Calculated properties

We ran r2SCAN+rVV10 on RuTa3S8 (Imm2) and found that its mass per unit volume is 6.59 g/cc.
We ran r2SCAN with HSE06 band edges on a tin-on-antimony antisite (SnSb) in AlO6SbSn (No. 163) (in the growth that favours it most) (remark: further charges may be stable) and found that its defect formation energy ΔHD,q (q = 0, EF = EV) is 2.17 eV and its defect formation energy ΔHD,q (q = -1, EF = EV) is 3.55 eV.
We ran r2SCAN on Cu8Y3Zn3 (No. 71) and found that its product of resistivity and electron mean free path along the least favourable axis is 17.8 ×10⁻¹⁶ Ω m².
We ran r2SCAN+rVV10 with HSE06 band edges on Mg vacancy in MgAl2Se4 (R-3m) (remark: further charges may be stable) and found that its no. of unpaired electrons for defect charge +1 is 1, its no. of unpaired electrons for defect charge -1 is 1 and its no. of unpaired electrons for defect charge -2 is 0.00.
When a bromine interstitial defect (Br_{i}) in amorphous Zr0.3333O0.6667 (mean over sites) is calculated with HSE06 (remark: this method failed its lab check; a learned potential made the glass), the ε(0/1+) − Ev is 2.62 eV, the Ec − ε(0/1+) is 2.59 eV, the ε(1-/0) − Ev is 1.41 eV, the Ec − ε(1-/0) is 3.80 eV, the ε(1-/1+) − Ev is 2.02 eV and the Ec − ε(1-/1+) is 3.19 eV.
When LaSbTeY (No. 160) is calculated with r2SCAN+rVV10, the electric field gradient Vzz at Sb is 1.38 ×10²¹ V/m², the EFG asymmetry parameter η at the Sb site is 0.00, the magnitude of e²qQ/h at the Sb site is 18.2 MHz, the highest Sb NQR frequency is 5.45 MHz, the electric field gradient Vzz at Te is -1.99 ×10²¹ V/m² and the EFG asymmetry parameter η at the Te site is 0.00.
We ran r2SCAN on Cu2Sr3Zn4 (No. 187) and found that its unscreened free-electron (Drude) plasma energy is 5.01 eV, its smallest principal Drude plasma energy ħω_p is 3.43 eV, its lowest plasmon energy is 10.12 eV, its LSPR quality factor −ε′/ε″ (λ = 633 nm) is 1.6, its total solar absorptance of an opaque surface is 28 % and its luminous transmittance of a 10 nm thick film is 46 %.
We ran rSCAN on rock salt yttrium mononitride (No. 225) and found that its computed band-gap energy is 0.6 eV. Experiment gives it a band gap of 1.5 eV.
When F8SiZn2 (No. 12) is calculated with r2SCAN, the ΔE_hull is 65 meV atom⁻¹, the cohesion energy is 4.24 eV/atom and the mass per unit volume is 4.35 g/cc.
When GdGe2Zn2 (No. 139) is calculated with BEEF-vdW, the total magnetic moment per atom is 1.4 μB/atom.
When holes in BrDyS (No. 59) is calculated with r2SCAN+SOC, the peak τ-scaled power factor σS²/τ at 300 K is 6.8 ×10¹⁰ W/(m K² s), the peak τ-scaled power factor σS²/τ at 600 K is 16 ×10¹⁰ W/(m K² s) and the peak τ-scaled power factor σS²/τ at 900 K is 30 ×10¹⁰ W/(m K² s).
When FKNb2O6Sr (No. 71) is calculated with r2SCAN shifted to the HSE06 gap, the n∞ is 1.90, the optical dielectric constant is 3.62, the RI at 589 nm is 1.95, the birefringence in the long-wavelength limit is 0.020, the birefringence at 589 nm is 0.037 and the Vd is 28.